Simulation summary

Interstitial oxygen (O_i) in Zr5Ti7O24 [Pc] (in the growth limit that most favours this defect) was studied in r2SCAN with HSE06 band edges, where its formation energy with Fermi level in mid gap equals 2.26 eV.
Within r2SCAN with HSE06 band edges, a terbium-on-gallium substitution (Tb_Ga) in ordered GaSb0.125As0.875 [F-43m] (16e position (0.62, 0.62, 0.62), grown under conditions most conducive to this defect) is found to have a formation energy with Fermi level in mid gap of 2.07 eV.
A neodymium-on-mercury substitution (Nd_Hg) in Cu2HgIn2S5 [Cm] (in the growth limit that most favours this defect) was studied in r2SCAN with HSE06 band edges, where its formation energy with Fermi level in mid gap equals 1.36 eV.
Mg on Sc's site in Sr2ScSbO6 [P21/c] (in the growth that favours it most) was studied in r2SCAN with HSE06 band edges, where its formation energy with Fermi level in mid gap equals -1.15 eV.
Within r2SCAN with HSE06 band edges, an oxygen-on-antimony substitution (O_Sb) in half-Heusler TbPtSb (in the growth limit that most favours this defect) is found to have a formation energy with Fermi level in mid gap of 3.98 eV.
Within r2SCAN with HSE06 band edges, an erbium-on-yttrium substitution (Er_Y) in Y3ScO6 [Cmc21] (8b lattice site, (x, y, z) = (0.2, 0.39, 0.05), growth limit where this defect forms most easily) is found to have a formation energy with Fermi level in mid gap of 0.11 eV.
An oxygen-on-phosphorus substitution (O_P) in ordered GaAs0.25P0.75 [P-43m] (in the growth limit that most favours this defect) was studied in r2SCAN with HSE06 band edges, where its formation energy with Fermi level in mid gap equals 2.23 eV.
An oxygen monovacancy (V_O) in BaLu2O4 [Pnma] (4c site (0.07, 0.25, 0.57), most favorable growth conditions for this defect) was studied in r2SCAN with HSE06 band edges (remark: further charges may be stable), where its formation energy with Fermi level in mid gap equals -0.99 eV.
Ag vacancy in AgAsTeO6 [P-31c] (in equilibrium with the phases into which the crystal would decompose) was studied in r2SCAN with HSE06 band edges (remark: further charges may be stable), where its formation energy with Fermi level in mid gap equals 1.07 eV.
Within r2SCAN with HSE06 band edges, a nitrogen-on-oxygen substitution (N_O) in IrP3O9 [P-1] (Wyckoff position 2i (0.48, 0.17, 0.23), at the chemical potential limit that most favours the defect) (remark: further charges may be stable) is found to have a formation energy with Fermi level in mid gap of 1.66 eV.
Zr on Lu's site in Ba3Lu4O9 [R3] (site 3a at 0 0 0.3, in the growth that favours it most) was studied in r2SCAN with HSE06 band edges (remark: further charges may be stable), where its formation energy with Fermi level in mid gap equals -1.18 eV.
Ba vacancy in BaCu2GeS4 [P3121] (in the growth that favours it most) was studied in r2SCAN with HSE06 band edges (remark: further charges may be stable), where its formation energy with Fermi level in mid gap equals 1.07 eV.